{"formula": "monoclinic Ga₃Pd₂Hf₂", "sg": "#12", "xc": "DFT-r2SCAN", "interband ε2 (0.5 eV)": 33, "interband ε2 (0.75 eV)": 36, "interband ε2 (1 eV)": 32, "interband ε2 (1.25 eV)": 27, "interband ε2 (1.5 eV)": 31, "interband ε2 (2 eV)": 26}
{"formula": "tetragonal Zn₄IrRh₅", "sg": "#123", "xc": "DFT-r2SCAN", "plasma frequency [eV]": 5.07, "rms Fermi velocity [×10⁵ m/s]": 5.15, "resistivity times mean free path [×10⁻¹⁶ Ω m²]": 10.6, "lowest plasma frequency [eV]": 3.16, "highest plasma frequency [eV]": 5.80, "resistivity times mean free path along best axis [×10⁻¹⁶ Ω m²]": 7.95}
{"formula": "orthorhombic PtCs₂As₂", "sg": "#63", "xc": "G0W0 with spin-orbit coupling", "calculated band gap [eV]": 1.57}
{"formula": "hexagonal SnTi₂", "sg": "#194", "xc": "HSE03", "density of states within about 0.4 eV of the Fermi level [states/eV per atom]": 0.528}